DFT results

a-Si0.8Y0.15Al0.05O1.312N0.392 by a learned potential -> volumetric mass density 2.916 g/cm³, atomic density 74.620 atoms/nm³, cation coordination number (average) 4.345
trigonal LiTiTa2N4 (space group P-3m1) by DFT-r2SCAN -> ρ_calc 9.69 g/cm³, E_hull (compound itself excluded from the hull) 146 meV/atom, E_coh 6.50 eV atom⁻¹, D(EF) 0.39 per eV per atom
monoclinic GdNbSiN4 (space group P21/c) by r2SCAN+rVV10 -> ρ_calc 6.62 g/cm³, E_hull (compound itself excluded from the hull) 147 meV/atom, E_coh 6.36 eV atom⁻¹
C12H18AgN5O3S (space group Pmn21) by r2SCAN+rVV10 -> ρ_calc 1.96 g/cm³
tetragonal AgCuZnAl (space group P4mm) by DFT-r2SCAN -> ρ_calc 7.723 g/cm³, mean nearest-neighbour distance 2.592 Å, lattice parameter a 2.996 Å, unit-cell parameter c 6.320 Å, average distance from the Ag site to its 14 nearest neighbors 2.878 Å
monoclinic LaMoN3 (space group C2/c) by DFT-r2SCAN -> ρ_calc 5.63 g/cm³, E_coh 5.89 eV atom⁻¹
monoclinic Y4Co2InGa3 (space group Cm) by DFT-r2SCAN -> ρ_calc 6.292 g/cm³, mean nearest-neighbour distance 2.654 Å, angle between the a and c axes of the conventional cell 114.6 degrees, smallest first-neighbour distance of cobalt 2.403 Å
rhombohedral CaBi2Se4 (space group R-3m) by DFT-r2SCAN -> ρ_calc 6.27 g/cm³, E_hull (compound itself excluded from the hull) 17 meV/atom, E_coh 3.35 eV atom⁻¹
monoclinic Cs2Pb2Br3Cl3 (space group Cm) by DFT-HSE06 -> ρ_calc 4.542 g/cm³, mean nearest-neighbour distance 3.072 Å, lattice parameter a 15.04 Å, lattice parameter b 4.451 Å, unit-cell parameter c 11.21 Å, angle between the a and c axes of the conventional cell 90.25 degrees
orthorhombic Cs3Au (space group Cmcm) by optB86b-vdW -> ρ_calc 4.10 g/cm³, E_hull (compound itself excluded from the hull) 15 meV/atom, D(EF) 0.77 per eV per atom
monoclinic Ga4Al2O9 (space group C2/m) by DFT-r2SCAN -> ρ_calc 5.25 g/cm³, E_hull (compound itself excluded from the hull) 3 meV/atom, E_coh 5.43 eV atom⁻¹
trigonal Co3Ag2Ru3 (space group P3m1) by DFT-r2SCAN (remark: not the ground state) -> ρ_calc 10.62 g/cm³, mean nearest-neighbour distance 2.553 Å, lattice parameter a 2.670 Å, unit-cell parameter c 17.61 Å, average distance from the Ru site to its 12 nearest neighbors 2.677 Å
monoclinic Co2Au2Se5 (space group P2/m) by r2SCAN+rVV10 -> ρ_calc 7.93 g/cm³, E_hull (compound itself excluded from the hull) 68 meV/atom, E_coh 3.65 eV atom⁻¹, D(EF) 0.39 per eV per atom
a-(TiO2)0.795(Ga2O3)0.205 by r2SCAN+rVV10 (remark: a learned potential made the glass) -> volumetric mass density 4.321 g/cm³, E 119.239 GPa, avg. CN of cations 5.313, mean bond distance 1.929 Å, formation energy -2.894 eV atom⁻¹
Pd3InAs3 (space group Pc) by r2SCAN+rVV10 -> ρ_calc 8.80 g/cm³, E_hull (compound itself excluded from the hull) 71 meV/atom, E_coh 3.97 eV atom⁻¹, D(EF) 0.29 per eV per atom
a-(SiO2)0.592(Al2O3)0.275(B2O3)0.134 by r2SCAN+rVV10 (remark: a learned potential made the glass) -> volumetric mass density 2.401 g/cm³, E 77.132 GPa, avg. CN of cations 3.916, mean bond distance 1.650 Å, formation energy -2.942 eV atom⁻¹
orthorhombic ZnSnSiO5 (space group Pnma) by r2SCAN+rVV10 -> ρ_calc 4.92 g/cm³, E_hull (compound itself excluded from the hull) 81 meV/atom, E_coh 5.25 eV atom⁻¹
orthorhombic Ca3CdO4 (space group Cmmm) by DFT-r2SCAN -> ρ_calc 4.55 g/cm³, E_hull (compound itself excluded from the hull) 1 meV/atom, E_coh 5.07 eV atom⁻¹
rhombohedral Ti6C (space group R-3) by DFT-r2SCAN -> ρ_calc 4.49 g/cm³, E_hull (compound itself excluded from the hull) 63 meV/atom, E_coh 5.36 eV atom⁻¹, D(EF) 0.51 per eV per atom
U2Ru3P (space group R-3m) by DFT-r2SCAN -> ρ_calc 13.78 g/cm³, E_hull (compound itself excluded from the hull) 35 meV/atom, E_coh 6.17 eV atom⁻¹, D(EF) 0.66 per eV per atom
tetragonal Mn2CoPo (space group P4/nmm) by DFT-r2SCAN -> ρ_calc 7.61 g/cm³, E_coh 3.47 eV atom⁻¹, D(EF) 0.39 per eV per atom
a-(Y2O3)0.79(Al2O3)0.16(La2O3)0.05 by r2SCAN+rVV10 (remark: a learned potential made the glass) -> density d 4.97 g/cm³
a-(HfO2)0.756(Al2O3)0.163(ZrO2)0.081 by r2SCAN+rVV10 (remark: a learned potential made the glass) -> volumetric mass density 7.755 g/cm³, E 150.590 GPa, avg. CN of cations 5.925, mean bond distance 2.043 Å, formation energy -3.584 eV atom⁻¹
LaAl3 (space group R-3m) by DFT-r2SCAN -> ρ_calc 4.321 g/cm³, mean nearest-neighbour distance 2.878 Å, lattice parameter a 5.695 Å, unit-cell parameter c 27.07 Å, shortest Al–X distance (X any atom) 2.728 Å; vs measured: LaAl3 (P63/mmc): density = 4.12 g/cm³ (X-ray density)
wurtz-stannite Cu2CdSiS4 by DFT-HSE06 -> ρ_calc 4.22 g/cm³, E_hull (compound itself excluded from the hull) -31 meV/atom; vs measured: density = 4.27 g/cm³ (orthorhombic, X-ray density)
orthorhombic Tl2HfO3 (space group Cmc21) by DFT-r2SCAN -> ρ_calc 9.26 g/cm³, E_hull (compound itself excluded from the hull) 143 meV/atom, E_coh 5.28 eV atom⁻¹
orthorhombic Au3GaTe2Se2 (space group Fmm2), periodic 1/1 multilayer by DFT-r2SCAN -> ρ_calc 8.142 g/cm³, mean nearest-neighbour distance 2.549 Å, lattice parameter a 8.282 Å, lattice parameter b 8.614 Å, unit-cell parameter c 12.28 Å, average distance from Te to its 4 nearest neighbors 2.676 Å
orthorhombic MgV2O5 (space group Cmcm) by r2SCAN+U+rVV10 -> ρ_calc 3.42 g/cm³, E_hull (compound itself excluded from the hull) 41 meV/atom
Fe11O12 (space group P-1) by r2SCAN+U -> ρ_calc 5.63 g/cm³, E_hull (compound itself excluded from the hull) 40 meV/atom
Ca2In2SeS4 (space group P-3m1) by r2SCAN+rVV10 -> ρ_calc 3.73 g/cm³, E_hull (compound itself excluded from the hull) 59 meV/atom, E_coh 4.20 eV atom⁻¹
tetragonal Sc4SnSiS2 (space group I-4m2) by DFT-PBEsol -> ρ_calc 4.122 g/cm³, mean nearest-neighbour distance 2.622 Å, lattice parameter a 5.424 Å, unit-cell parameter c 10.70 Å, average distance from the Sc site to its 6 nearest neighbors 2.701 Å
orthorhombic RuTeS (space group Pbca) by r2SCAN+rVV10 -> ρ_calc 7.73 g/cm³, E_hull (compound itself excluded from the hull) 63 meV/atom, E_coh 4.60 eV atom⁻¹